crystal, symmetry, functional, result
HfGe, "Fm-3m, no. 225", optB88-vdW, unit cell volume (Z = 4) 162.4 Å³
WCo5, "P-62m, no. 189", SevenNet-0 (machine-learned potential), unit cell volume (Z = 1) 67.98 Å³
Ti2PtSe6, C2/m, r2SCAN+D3(BJ), volume of the unit cell 403.9 Å³; number of formula units Z 2
Co2NiCu2Al5, "Cm, no. 8", r2SCAN, unit cell volume (Z = 2) 259.7 Å³
Pb2TiFeO6, "P4/mmm, no. 123", PET-OMat-S (machine-learned potential), unit-cell volume (Z = 1) 124.0 Å³
Ti3C2Bi2, "R-3m, no. 166", r2SCAN+rVV10, volume of the conventional unit cell (hexagonal axes) 355.9 Å³; number of atoms in the cell 21; volume per atom 16.95 Å³
Mn4PdS8, "C2/m, no. 12", r2SCAN, conventional cell volume (26 atoms) 464.6 Å³
Cu2ZnGeSe4, Pmn21, vdW-DF2, unit cell volume 400.1 Å³; number of formula units Z 2
HfO2, P42/nmc, HSE06, volume of the unit cell 66.30 Å³; number of formula units Z 2; volume per atom 11.05 Å³
HgZn2S3, "Fdd2, no. 43", PBEsol, unit-cell volume (96 atoms) 2024 Å³; volume per atom 21.08 Å³
NaSr2O6Cl, "Fm-3m, no. 225", PBE+D3(BJ), unit cell volume (Z = 4) 470.0 Å³
EuNi2Si2, "I4/mmm, no. 139", PBEsol, conventional cell volume 151.2 Å³; number of formula units Z 2